DFT results

Mo(110)/TiO2(001) (brookite type) interface by r²SCAN+rVV10 (remark: this method failed a lab check: a work of adhesion's change between two substrates) => work of separation W_sep 2.22 J m-2, W_ad (capped at 2γ_metal) 2.22 J m-2, angle of contact 110 degrees
PbCdCu2S2Se2 (C2), +2.4% shear strain between [010] and [100] by PET-MAD-S 1.6 (machine-learned potential) => frequency of the lowest Γ-point optical mode (negative values denote imaginary frequencies) 53.06 cm^-1
ordered Sn0.125Ge0.875 (P-4m2) by MACE-MPA-0 (machine-learned potential) => volume per atom 24.7 A^3/atom
F-43m SiGe(110) on P63/mmc AgCoO2(10-10) by r²SCAN+rVV10 with HSE06 band edges => valence band offset (SiGe relative to AgCoO2) 1.42 eV, conduction band offset (SiGe relative to AgCoO2) -0.37 eV
Ir2Ca2O7 (011) (Imma), slab: large by r2SCAN meta-GGA => energy of hydrogen adsorption with the regularized-restored SCAN (r²SCAN) functional -2.828 eV
RbCuBr2F (P21/m) by r²SCAN+U+rVV10 => net magnetic moment μ 0.00 Bohr magnetons per atom
RhPt2Si (Fmmm) by r2SCAN meta-GGA => partial DOS of Pt 5d states at E_F per eV and Pt atom 0.69, partial DOS of Rh 4d states at E_F per eV and Rh atom 1.37, partial DOS of Si 3p states at E_F per eV and Si atom 0.098
RuAs4 (C2221) by r2SCAN meta-GGA => ρ 7.03 g/cc, E_compound − E_competing phases 30 meV atom⁻¹, cohesive energy E_c 3.80 eV/atom